Calculated properties

formula	space group	functional	lowest q = 0 optical phonon frequency ν_opt (minus sign if imaginary) [cm^-1]
wurtzite BP	P63mc	GFN1-xTB (tight binding)	191.6
δ′-niobium mononitride	P6₃/mmc	SevenNet-0 (machine-learned potential)	111.9